Computed values

With r2SCAN+rVV10, we obtain for triclinic KAgSn2Cl6 (potassium silver tin chloride) (P1) an average electron effective mass of 1.10 m0.

With hybrid DFT (HSE06), we obtain for tetragonal intermetallic FeIr3 (P4/mmm) a density of states within about 0.4 eV of the Fermi energy of 0.687 states/eV per atom and a largest atomic spin magnetic moment of 3.584 Bohr magnetons.

With r2SCAN+rVV10, we obtain for a-Se0.7Ge0.25S0.05 (remark: a learned potential made the glass; this method failed its lab check; its conductivities tend to be low) an AF thermal conductivity at 100 K of 0.117 W m⁻¹ K⁻¹, an AF thermal conductivity at 150 K of 0.125 W m⁻¹ K⁻¹, an AF thermal conductivity at 200 K of 0.128 W m⁻¹ K⁻¹, an AF thermal conductivity at 250 K of 0.130 W m⁻¹ K⁻¹, an AF thermal conductivity at 400 K of 0.133 W m⁻¹ K⁻¹ and an AF thermal conductivity at 500 K of 0.133 W m⁻¹ K⁻¹.

Calculations on tetragonal ZnIn2SnSb4 (zinc indium tin antimonide) (I-42m) with HSE06 + SOC yield an intrinsic σ/τ at 300 K of 0.012 ×10¹⁸ per Ω m s, an intrinsic σ/τ at 600 K of 0.21 ×10¹⁸ per Ω m s and an intrinsic σ/τ at 900 K of 0.72 ×10¹⁸ per Ω m s.

With DFT (r2SCAN), we obtain for monoclinic BaCu2F8 (barium copper fluoride) (C2) (remark: signs depend on the cell's orientation) a piezoelectric matrix element e34 (stress-charge form) of 0.04 C/m² and a piezoelectric matrix element e36 (stress-charge form) of -0.14 C/m².

Calculations on stannite-type AZTS ((110) plane strained biaxially by +0.5%) with DFT (r2SCAN) yield an energy relative to the unstrained structure of 0.378 meV atom⁻¹ and a half-trace of the in-plane stress tensor (compression negative) of 0.529 GPa.

Calculations on amorphous boron zirconium silicon aluminum oxynitride (Zr/(B+Zr+Si+Al) = 0.21, Si/(B+Zr+Si+Al) = 0.18, Al/(B+Zr+Si+Al) = 0.06, N/(N+O) = 0.39) with r2SCAN with HSE06's shift (remark: a learned potential made the glass) yield a computed Tauc bandgap E_g of 3.814 eV and a real part of the refractive index at 633 nm of 1.889.

Calculations on a pair made of a gallium-on-silicon substitution and a gallium-on-silicon substitution (GaSi–GaSi) in α-quartz silicon(IV) oxide (P3221) with PBE0 (remark: the host may rearrange around Ga_Si–Ga_Si(+1)) yield a charge-state transition level (0/1+) referenced to the VBM of 0.66 eV.

With DFT (r2SCAN), we obtain for orthorhombic intermetallic Ca2Au4Zn3 (Cmce) a cell volume per atom of 19.3 Å³ per atom.

With r2SCAN+U, we obtain for CaLaFeWO6 (Pc) a heat of formation of -2.76 eV/atom.

With DFT (r2SCAN), we obtain for orthorhombic K2HfTiO5 (potassium hafnium titanium oxide) (Cmc21) a n(O 2p) per atom summed over filled states of 5.0 and a centre of gravity of the occupied O 2p states with respect to the top of the valence band of -1.73 eV.

With r2SCAN + SOC, we obtain for electrons in Ba2Sc2(B2O5)(BO3)2 (C2/c) a maximum PF/τ at 300 K of 9.2 ×10¹⁰ W/(m K² s), a maximum PF/τ at 600 K of 14 ×10¹⁰ W/(m K² s) and a maximum PF/τ at 900 K of 17 ×10¹⁰ W/(m K² s).